Computed values

Formula & Space group & Method & Remark & Result \\
\hline
AlGaS2 & Cm & r2SCAN+D3(BJ) & - & unit cell volume 526.1 Å³; number of formula units Z 6 \\
cubic MgCu₂Ge & Fm-3m & DFT (LDA) & - & unit cell volume 215.4 Å³; number of formula units Z 4; volume per atom 13.46 Å³ \\
rhombohedral MgO & R3m & r2SCAN+rVV10 & - & cell volume (hexagonal axes, 24 atoms) 283.1 Å³ \\
orthorhombic BaGeN₂ & Cmce & DFT-r2SCAN & - & unit cell volume 530.6 Å³; number of atoms in the cell 32 \\
rhombohedral CaTl₂O₂ & R-3m & r2SCAN+rVV10 & - & unit-cell volume (hexagonal axes) 285.1 Å³; number of atoms in the cell 15 \\
UIr6Ge6 & P6/mmm & DFT-PBEsol & not the ground state & cell volume 206.2 Å³; number of atoms in the cell 13 \\
cubic ScCoBi & F-43m & DFT-r2SCAN & - & unit cell volume (12 atoms) 244.0 Å³ \\
NbReCl6 & Fm-3m & DFT-r2SCAN & - & volume of the unit cell (32 atoms) 915.8 Å³ \\
Bi2O2(BO3) & Cmc21 & DFT-r2SCAN & - & cell volume V 409.6 Å³; number of atoms in the cell 32 \\
tetragonal NaAlSiO₄ & I-4 & DFT-r2SCAN & - & unit cell volume (Z = 2) 185.4 Å³ \\
trigonal SnSi₂ & P3m1 & DFT (LDA) & - & conventional cell volume (12 atoms) 284.8 Å³ \\
monoclinic AlInN₂ & Cm & PET-OMat-S (machine-learned potential) & - & conventional cell volume 210.2 Å³; number of formula units Z 4 \\
hexagonal NiIrSn & P6₃/mmc & DFT-r2SCAN & - & unit cell volume 88.08 Å³; number of atoms in the cell 6; volume per atom 14.68 Å³ \\
Pt2Pb3Se2Te3 & R3m & r2SCAN+rVV10 & - & unit cell volume (hexagonal axes, 30 atoms) 783.1 Å³ \\
triclinic Fe₃Al₂Si₃ & P-1 & r2SCAN+rVV10 & - & unit cell volume 190.4 Å³; number of formula units Z 2; volume per atom 11.90 Å³ \\
tetragonal MgRu₂Al₃ & P4/mmm & r2SCAN+rVV10 & - & unit cell volume 87.75 Å³; number of formula units Z 1 \\
cubic MgAg₂In & Fm-3m & PET-OMAD-S (machine-learned potential) & - & cell volume (Z = 4) 293.4 Å³ \\
delafossite LaCuO2 & R-3m & rev-vdW-DF2 & - & unit cell volume (hexagonal axes) 217.1 Å³; number of atoms in the cell 12; volume per atom 18.09 Å³ \\
Sr3PBr3 & Pm-3m & HISS & - & unit cell volume (7 atoms) 236.9 Å³ \\
TaAsO5 & P4/n & DFT-PBEsol & - & volume of the unit cell (Z = 2) 174.2 Å³; volume per atom 12.44 Å³ \\
monoclinic InGaAl₄N₆ & Cm & PET-OMat-S (machine-learned potential) & - & unit cell volume 279.0 Å³; number of formula units Z 2 \\
tetragonal Sn₄GeSe₅ & I4 & SevenNet-l3i5 (machine-learned potential) & - & conventional cell volume 545.0 Å³; number of formula units Z 2 \\
tetragonal KTbTe₄ & P4/nbm & DFT-r2SCAN & - & unit-cell volume 414.1 Å³; number of formula units Z 2 \\
monoclinic Ca₄CTeI₂ & C2/m & DFT-PBE & - & conventional cell volume 481.3 Å³; number of formula units Z 2 \\